Calculated properties

Q: What does DFT (r2SCAN) give for monoclinic Sr3UO6 [P2_1/c, monoclinic]?
A: The modulus of elasticity in shear is 45.1 GPa, the E-modulus is 118 GPa, the Poisson's ratio ν is 0.31, the crystallographic density Dx is 6.13 g cm⁻³, the bulk modulus −V(∂P/∂V) is 101 GPa and the elastic anisotropy index Aᵁ is 0.24.

Task: estimate the r²SCAN with HSE06 band edges result for tetragonal Ba2HfTiO6 [P4mm, tetragonal] (remark: only lower bounds).
Answer: p-type pinning energy E_pin(p) − E_VBM 1.17 eV and EC − EF at the n-type dopability limit -0.64 eV

Q: What does r²SCAN+rVV10 give for non-crystalline Ti11.4Bi10.7Ta8.3La4.1O65.6 (remark: a learned potential made the glass)?
A: The dielectric constant (electronic part) is 5.11 and the static dielectric constant is 31.2.

Q: What does DFT (r2SCAN) give for La3RhSi2 [Pnma]?
A: The mean Bader charge on lanthanum atoms is 1.34 e, the mean Bader charge on rhodium atoms is -1.20 e and the mean Bader charge on silicon atoms is -1.41 e.

Q: What does DFT (r2SCAN) give for orthorhombic La3Ag9Au2 [Immm, orthorhombic]?
A: The Au 5d electron count per atom (filled states) is 9.7 and the occupied Au 5d band centre relative to EF is -4.57 eV.

Q: What does DFT (r2SCAN) give for triclinic NaSrP3O9 [P-1, triclinic]?
A: The wavenumber ν̃ of the most intense IR line is 877 cm^-1, the intensity of the strongest IR band is 1548 km/mol, the total integrated IR intensity is 8780 km/mol and the maximum polar-mode LO frequency ωLO is 1334 cm^-1.

Task: estimate the r²SCAN+rVV10 result for β-BaCu4S3 (010) with a cubic ScAs (100) overlayer.
Answer: closest atomic contact across the interface 2.40 Å and interface dipole 1.86 eV

Q: What does DFT (r2SCAN) give for Os4Pd5 [I4/mmm]?
A: The elastic tensor component C33 is 421.1 GPa, the elastic tensor component C44 is 148.7 GPa, the Poisson's ratio (Hill) is 0.301, the isotropic aggregate VP is 5.063 km s⁻¹, the S-wave velocity of the polycrystalline material is 2.701 km s⁻¹ and the Debye temperature from elastic wave velocities is 368.1 K.

Task: estimate the DFT (r2SCAN) result for orthorhombic NaAg2(HF2)F2 [Fmm2, orthorhombic].
Answer: dNN(H–F) 1.14 Å, dNN(Na–F) 2.20 Å and dNN(Ag–F) 2.38 Å

Q: What does r²SCAN shifted to the HSE06 gap + spin-orbit coupling give for trigonal KSrBiCl6 [P-31c, trigonal]?
A: The static index of refraction (electronic only) is 1.80, the high-frequency relative permittivity is 3.24, the index of refraction n for 589 nm light is 1.86, the birefringence in the long-wavelength limit is 0.031, the birefringence Δn at 589 nm is 0.034 and the Abbe value is 17.

Task: estimate the DFT (r2SCAN) result for tetragonal Sc5RuAl4 [P4/mmm, tetragonal].
Answer: density of states at the Fermi energy 0.38 per eV per atom

Task: estimate the r²SCAN + spin-orbit coupling result for GeNTe [C2/m].
Answer: spin-splitting energy ΔE (VB) 0.00 meV, VB spin-splitting coefficient α 0.00 eV Å, conduction-band spin splitting 0.00 meV and spin-splitting parameter α of the conduction band 0.00 eV Å

Task: estimate the r²SCAN+rVV10 with HSE06 band edges result for the point defect V_S in beta-GaS [P6_3/mmc, hexagonal] (remark: further charges may be stable).
Answer: (0/-) acceptor level above the valence band 1.69 eV, (0/-) acceptor level below the conduction band 0.64 eV, (-/2-) double acceptor level above the valence band 2.15 eV and (-/2-) double acceptor level below the conduction band 0.18 eV

Task: estimate the r²SCAN+rVV10 result for Ba8Pt3S [R-3m] (remark: metallic, and in good metals electrons carry most of the heat).
Answer: bulk modulus divided by modulus of rigidity 2.60, longitudinal sound velocity 2.18 km s⁻¹, vt 1.10 km s⁻¹, average acoustic velocity 1.23 km s⁻¹, Debye temperature 103 K and minimum lattice contribution to the thermal conductivity 0.19 W/m-K

Task: estimate the DFT (r2SCAN) result for a triclinic Co(C6H6O2N4S)2(NO3)2(100) slab [P-1, triclinic].
Answer: surface formation energy 0.06 J/m2

Q: What does DFT (r2SCAN) give for tetragonal Bi2ZnTiO6 [I4mm, tetragonal]?
A: The Vzz(Bi) is -20.3 ×10²¹ V/m², the ηQ(Bi) is 0.68, the Bi NQCC (absolute value) is 207 MHz, the highest pure quadrupole resonance frequency of bismuth is 33.2 MHz, the Vzz(Zn) is -5.86 ×10²¹ V/m² and the ηQ(Zn) is 0.00.

Task: estimate the r²SCAN+U+rVV10 result for rhombohedral K3Na3MnCl8 [R-3m, rhombohedral].
Answer: in-plane (ab) electron effective mass 0.46 m_e and electron effective mass along c 0.45 m_e

Task: estimate the DFT (r2SCAN) result for hexagonal ScNiIn [P-62m, hexagonal].
Answer: Vzz(Sc) 1.29 ×10²¹ V/m², ηQ(Sc) 0.26, Sc NQCC (absolute value) 6.87 MHz, highest pure quadrupole resonance frequency of scandium 1.46 MHz, Vzz(In) 7.20 ×10²¹ V/m² and ηQ(In) 0.57

Q: What does PET-OMAD-S (machine-learned potential) give for monoclinic ZrW2TiC4 [C2/m, monoclinic] (+0.8% isotropic strain within the (001) plane)?
A: The energy difference ΔE with respect to the unstrained lattice is 2.463 meV atom⁻¹ and the average in-plane normal stress (+ tensile, − compressive) is 4.556 GPa.

Task: estimate the r²SCAN with HSE06 band edges result for Sn on Te's site in P2Te2O9 [Cc] (site 4a at 0.03 0.47 0.06) (remark: further charges may be stable).
Answer: PL FWHM (300 K, hole capture, initial charge -1) 0.83 eV

Task: estimate the r²SCAN+U result for triclinic Cu2CoTi3(PO4)6 [P1, triclinic].
Answer: avg. Bader vol. (Cu) 10.6 Å^3, avg. Bader vol. (Co) 8.8 Å^3, avg. Bader vol. (Ti) 6.8 Å^3, avg. Bader vol. (P) 2.8 Å^3 and avg. Bader vol. (O) 15.1 Å^3

Q: What does r²SCAN+rVV10 give for tetragonal Fr4CrTe4 [I-42m, tetragonal]?
A: The maximum integrated spin magnetization within an atomic sphere is 2.54 μB.

Q: What does r²SCAN+U give for monoclinic TlCuAsO4 [C2/c, monoclinic]?
A: The avg. Bader vol. (Tl) is 31.9 Å^3, the avg. Bader vol. (Cu) is 12.2 Å^3, the avg. Bader vol. (As) is 7.7 Å^3 and the avg. Bader vol. (O) is 15.2 Å^3.

Q: What does DFT (r2SCAN) give for the 99Ru Mössbauer spectrum of Sc2Ru3Al [Cmmm]?
A: The average isomer shift relative to Ru metal is -0.25 mm/s.